AM05 predicts that Cd2TaAlB8 (P6/mmm) has a conventional cell volume of 118.9 Å³, a number of atoms in the cell of 12 and a volume per atom of 9.911 Å³.
r²SCAN0 gives barite-type lead sulphate a unit cell volume (Z = 4) of 317.5 Å³.
DFT (r2SCAN) predicts that BaSrZrTiO6 (F-43m) has a unit-cell volume of 535.8 Å³ and a number of formula units Z of 4.
PET-OMat-S (machine-learned potential) predicts that Ta (Im-3m) has a unit cell volume of 36.50 Å³ and a number of atoms in the cell of 2.